DFT results

At the HSE06+SOC level, n-type conduction in AlIrFeHf (No. 216) shows a peak thermoelectric power factor per relaxation time at 300 K of 47 ×10¹⁰ W/(m K² s), a peak thermoelectric power factor per relaxation time at 600 K of 90 ×10¹⁰ W/(m K² s) and a peak thermoelectric power factor per relaxation time at 900 K of 120 ×10¹⁰ W/(m K² s).
According to r2SCAN+SOC, n-type conduction in ZnCu2SiTeS3 (No. 8) has a maximum power factor divided by relaxation time at 300 K with a Seebeck coefficient magnitude of at least 100 μV/K of 3.6 ×10¹⁰ W/(m K² s), a maximum power factor divided by relaxation time at 600 K with a Seebeck coefficient magnitude of at least 100 μV/K of 15 ×10¹⁰ W/(m K² s) and a maximum power factor divided by relaxation time at 900 K with a Seebeck coefficient magnitude of at least 100 μV/K of 43 ×10¹⁰ W/(m K² s).